First-principles data

PBEsol predicts that CaRhNiSi2 [I-4m2] (+2.4% uniaxial strain along [110], other dimensions held) has a minimum optical phonon frequency ω_min at the Γ point (imaginary modes negative) of 170.0 1/cm.
r2SCAN predicts that cubic caesium sulfide (Cs2S) [Fm-3m, No. 225] has a minimum optical phonon frequency ω_min at the Γ point (imaginary modes negative) of 62.78 1/cm, a direction-averaged lattice contribution to the thermal conductivity at 300 K of 1.514 W m-1 K-1 and an average lattice thermal conductivity of the isotopically pure crystal at 300 K of 1.514 W m-1 K-1.
PBEsol gives NaIn2ClBr2 [I4/mmm] (remark: doubtful: two programs disagree under PBEsol) a minimum optical phonon frequency ω_min at the Γ point (imaginary modes negative) of -49.66 1/cm.
HSE06 gives tetragonal AuMgBa [P4/nmm, No. 129] a minimum optical phonon frequency ω_min at the Γ point (imaginary modes negative) of 41.80 1/cm.
SevenNet-l3i5 (machine-learned potential) predicts that Ta2CoAl3 [R-3m] has a minimum optical phonon frequency ω_min at the Γ point (imaginary modes negative) of 70.21 1/cm.
MACE-MPA-0 (machine-learned potential) gives trigonal Al3In3N2As4 [P3m1, No. 156] a minimum optical phonon frequency ω_min at the Γ point (imaginary modes negative) of 30.98 1/cm.
r2SCAN gives Mg6IrRh2Cu3 [C2/m] (at 3 GPa) a minimum optical phonon frequency ω_min at the Γ point (imaginary modes negative) of 58.58 1/cm.
PBEsol predicts that monoclinic Al2GaB2N5 [Cm, No. 8] (+3.6% shear strain between [001] and [010]) has a minimum optical phonon frequency ω_min at the Γ point (imaginary modes negative) of 172.9 1/cm.
HSE06 gives tetragonal Fe2CrCSn [P4/mmm, No. 123] (remark: doubtful) a minimum optical phonon frequency ω_min at the Γ point (imaginary modes negative) of 125.6 1/cm.
HISS predicts that L12 Pt3Ga [Pm-3m] has a minimum optical phonon frequency ω_min at the Γ point (imaginary modes negative) of 108.2 1/cm.
HSE06 gives tetragonal Fr2GeCl4 [I4/mmm, No. 139] a minimum optical phonon frequency ω_min at the Γ point (imaginary modes negative) of -155.6 1/cm.
HSEsol predicts that Co2CuAl [Fm-3m] (on the lattice of Rh2CuAl) (remark: doubtful) has a minimum optical phonon frequency ω_min at the Γ point (imaginary modes negative) of 181.1 1/cm.
r2SCAN gives monoclinic Na2KPOS3 [Cm, No. 8] (at 1.5 GPa) a minimum optical phonon frequency ω_min at the Γ point (imaginary modes negative) of 79.34 1/cm, an average high-frequency dielectric constant of 3.312 and a n_avg (long-wavelength limit, mean over directions) of 1.820.
PBEsol gives Pd5Ge [C2/m] (on the lattice of Ni5Ge) a minimum optical phonon frequency ω_min at the Γ point (imaginary modes negative) of 162.1 1/cm.
HSE06 predicts that tetragonal PbPtCd2Sr [I4mm, No. 107] has a minimum optical phonon frequency ω_min at the Γ point (imaginary modes negative) of 44.21 1/cm.
HSE06 gives trigonal Al3InP3As [P3m1, No. 156] (on the lattice of InAl3P3Sb) a minimum optical phonon frequency ω_min at the Γ point (imaginary modes negative) of 62.21 1/cm.